Calculated properties

With B3LYP, we obtain for C14 TiCr2 (P63/mmc) a spin moment of Ti of 0.22 μB and a spin moment of Cr of 1.43 μB.